The (100) face of half-Heusler SnAuEr (space group No. 216) (terminated by a half-occupied layer of Au, with ErSn beneath) was studied in r2SCAN meta-GGA, where its surface energy γ equals 1.27 J/m².
Within r2SCAN meta-GGA, the (11-20) surface of CuMnS2 (space group R3m) is found to have a surface energy γ of 0.45 J/m².